Simulation summary

Hg5ZnS2Te4 in P3m1, on the lattice of Cd5ZnS2Te4 / r²SCAN / computed E_g 0.0 eV
tetragonal CsCaBi in P4/nmm, tetragonal / HSE06 / computed E_g 1.6 eV
tetragonal lithium gallium oxide (LiGaO2) in I-42d, tetragonal / HSE06 / computed E_g 5.1 eV [experiment: LiGaO2 (orthorhombic, Pna21): band gap = 5.6 eV]
cubic Cs2YInI6 in Fm-3m, cubic / HSE06 / computed E_g 2.9 eV
MgAg2SiS4 in Pmn21 / HSEsol / computed E_g 2.7 eV
La2YGa3Al2O12 in I41/acd / HSE06 / computed E_g 5.3 eV
NaHCl2 in Pnnm / HSE06 / computed E_g 6.9 eV
hexagonal ZrCuSi in P-6m2, hexagonal / r²SCAN / computed E_g 0.0 eV
CsTlO in C2/m / HSE06 / computed E_g 2.2 eV
monoclinic TiMo3W2PtAl in Pm, monoclinic / PBEsol / computed E_g 0.0 eV
trigonal FeGeIrO6 in P-31c, trigonal / HSE06 / computed E_g 0.7 eV
Al3P2As in I-4m2 / SCAN+rVV10 / computed E_g 1.8 eV
cubic barium aluminum niobate (Ba2AlNbO6) in Fm-3m, cubic / HSE06 / computed E_g 4.6 eV
orthorhombic Sr15Ti16SnO48 in Fmm2, orthorhombic / HSE06 / computed E_g 2.6 eV
orthorhombic Gd2TiO5 / HSE06 / computed E_g 5.1 eV
tetragonal CrMn2SbN in P4/mmm, tetragonal / HSE06 / computed E_g 0.0 eV
InGa2P3 in Cc / HSE06 / computed E_g 2.2 eV
rhombohedral MgSnGe2O6 in R3, rhombohedral, freestanding sheet, 2L / r²SCAN+SOC / computed E_g 3.7 eV
trigonal AgCaYF6 in P3, trigonal / WC / computed E_g 3.4 eV
orthorhombic CsMnSe2 in Immm, orthorhombic / HSE06 / computed E_g 0.6 eV
trigonal ordered In0.25Al0.75Sb0.25As0.75 in P3m1, trigonal / HLE17 / computed E_g 0.8 eV
KCaI2Br in Cmcm / optB88-vdW / computed E_g 3.7 eV
Tl3Y(BO3)2 in P-3m1 / HSE06 / computed E_g 3.5 eV
cubic Cd3Sn in Pm-3m, cubic / HISS / computed E_g 0.0 eV
rhombohedral Ga4BAs4Sb in R3m, rhombohedral / HSE06 / computed E_g 0.0 eV
monoclinic ordered GaAs0.2Sb0.8 in Cm, monoclinic / optB88-vdW / computed E_g 0.0 eV [experiment: GaAs0.2Sb0.8 (alloy, F-43m): band gap = 0.68 eV (polycrystal, 300 K, optical)]
monoclinic Fe3NiP4 in Pm, monoclinic / r²SCAN / computed E_g 0.0 eV
monoclinic MgAu2F8 in P2_1/c, monoclinic / HSE06 / computed E_g 4.2 eV
TiCd8Sn4Ge3P16 in I-4 / evGW0 / computed E_g 1.8 eV
tetragonal Pd6ZnSi in I4/mmm, tetragonal / r²SCAN / computed E_g 0.0 eV
tetragonal Zn3BeO4 in I-42m, tetragonal / r²SCAN / computed E_g 2.1 eV
La4PtN2Te2 in C2/m / HSE06 / computed E_g 1.3 eV